Calculated properties

## Be1 Li1 in Fd-3m, spin-orbit: if heavy
linear response in r²SCAN results
electron-phonon coupling constant: 0.54

## AgAlSiS4 in I-4
DFT-r2SCAN results
max. polar LO freq.: 560 cm⁻¹

## clinopyroxene ZnSiO3 in C2/c, at 600 K
DFT-r2SCAN results
50% thermal conductivity accumulation frequency at 100 nm grain size: 149 cm⁻¹
90% thermal conductivity accumulation frequency at 100 nm grain size: 758 cm⁻¹

## Br4 Hg1 Ti2 in C2/m
HSE12s results
calculated smallest valence-to-conduction band gap at the same k-point: 0.563 eV

## H1 Nb1 Po2 in R3m
r²SCAN+rVV10 results
calculated E_g (direct): 1.33 eV
calculated band gap including spin-orbit coupling: 0.58 eV

## Ca1 Mg1 O6 Si2 in C2/c, missing magnesium atom
DD-RSH-CAM results
(−/2−) level relative to the valence band maximum: 4.22 eV
(−/2−) level's depth below the conduction band minimum: 4.82 eV

## MgV2S6 in C2/m, +3% biaxial strain in the (001) plane, other dimensions held
DFT-r2SCAN results
lowest q = 0 optical phonon frequency ν_opt (minus sign if imaginary): 76.86 cm⁻¹

## TiO2-II, p-type conduction
HSE06 with spin–orbit coupling results
absolute Seebeck coefficient S(T = 600 K) at doping level N = 1e+18 cm⁻³: 742 μV/K
absolute Seebeck coefficient S(T = 600 K) at doping level N = 1e+19 cm⁻³: 544 μV/K
absolute Seebeck coefficient S(T = 600 K) at doping level N = 1e+20 cm⁻³: 350 μV/K
absolute Seebeck coefficient S(T = 600 K) at doping level N = 1e+21 cm⁻³: 180 μV/K